Calculated properties

With r2SCAN+rVV10, we obtain for Hg2Al [P63mc] a unit cell volume (Z = 2) of 133.7 Å³.